SnInAg6 (space group P4/mmm, No. 123), +3% biaxial strain in the (001) plane, other dimensions held by LDA (remark: doubtful) => mean density of states in a window of roughly ±0.2 eV centred on EF 0.325 states/eV per atom, strain energy 22.39 meV/atom
rock salt lutetium monosulfide (space group Fm-3m, No. 225), +0.75% biaxial strain in the (001) plane by PBE => mean density of states in a window of roughly ±0.2 eV centred on EF 0.437 states/eV per atom, mean magnitude of the group velocity on the Fermi surface 8.857 10⁵ m/s, strain energy 1.596 meV/atom, mean in-plane stress σ∥ (positive = tensile) 1.916 GPa
PtAg (space group P-3m1, No. 164) by rSCAN (remark: doubtful) => mean density of states in a window of roughly ±0.2 eV centred on EF 0.561 states/eV per atom, mean magnitude of the group velocity on the Fermi surface 6.418 10⁵ m/s
Sn4Cu3Au (space group C2/m, No. 12), (010)-oriented surface, 6.4 Å film by PBE => mean density of states in a window of roughly ±0.2 eV centred on EF 0.529 states/eV per atom
Mn3C (space group Cmcm), at 6 GPa by PBE (remark: doubtful) => mean density of states in a window of roughly ±0.2 eV centred on EF 1.101 states/eV per atom
Ga2V (space group P6/mmm, No. 191) by r2SCAN => mean density of states in a window of roughly ±0.2 eV centred on EF 0.684 states/eV per atom, mean magnitude of the group velocity on the Fermi surface 2.868 10⁵ m/s, free-carrier plasma energy averaged over all directions 3.753 eV, basal-plane Drude plasma energy ħω_p 3.407 eV, free-carrier plasma energy in the c direction 4.362 eV, directionally averaged resistivity–mean free path product 13.25 10⁻¹⁶ Ω m²
tetragonal hafnium dihydride by AM05 => mean density of states in a window of roughly ±0.2 eV centred on EF 0.169 states/eV per atom
silver subfluoride (Ag2F), +2% uniaxial strain along [1-100] by r2SCAN => mean density of states in a window of roughly ±0.2 eV centred on EF 0.114 states/eV per atom, free-carrier plasma energy averaged over all directions 4.760 eV, directionally averaged resistivity–mean free path product 23.53 10⁻¹⁶ Ω m², strain energy 0.992 meV/atom, axial stress under uniaxial loading (tensile positive) 1.110 GPa
MoP (space group P-6m2) by PBEsol => mean density of states in a window of roughly ±0.2 eV centred on EF 0.386 states/eV per atom, mean magnitude of the group velocity on the Fermi surface 6.273 10⁵ m/s, Hill-averaged shear modulus GH 145.8 GPa, Hill-averaged Young's modulus 363.3 GPa, single-crystal elastic constant C11 366.8 GPa, single-crystal elastic constant C12 132.2 GPa
Mo2WNb (space group Fm-3m, No. 225) by LDA => mean density of states in a window of roughly ±0.2 eV centred on EF 0.493 states/eV per atom, mean magnitude of the group velocity on the Fermi surface 6.918 10⁵ m/s
MnP-type CrP (space group Pnma), (001) surface, 8.9 Å film by r2SCAN => mean density of states in a window of roughly ±0.2 eV centred on EF 0.540 states/eV per atom, spin polarisation in the vicinity of the Fermi level -15.15 %, max. atomic spin moment ms 2.572 Bohr magnetons
rock-salt ZrN (space group Fm-3m) by LDA+SOC => mean density of states in a window of roughly ±0.2 eV centred on EF 0.325 states/eV per atom, mean magnitude of the group velocity on the Fermi surface 10.38 10⁵ m/s